Task: estimate the r2SCAN meta-GGA result for trigonal HgZrTeO6 in P-31c, trigonal.
Answer: main component Vzz of the EFG tensor at O 10.2 ×10²¹ V/m², asymmetry parameter η of the O EFG tensor 0.51, absolute value of eQV_zz/h at the oxygen nucleus 6.34 MHz and highest-frequency O NQR line 1.82 MHz